Al2In3Ti3 in No. 189 by HSE06 → volume of the unit cell 146.9 Å³, number of atoms in the cell 8
Al4RhTb2Si2 in No. 139 by r2SCAN → volume of the unit cell (18 atoms) 336.2 Å³
Sn2Se3 in No. 164 by r2SCAN+rVV10 → volume of the unit cell 130.7 Å³, number of formula units Z 1
TaHf2C in No. 11 by r2SCAN → volume of the unit cell 1322 Å³, number of atoms in the cell 80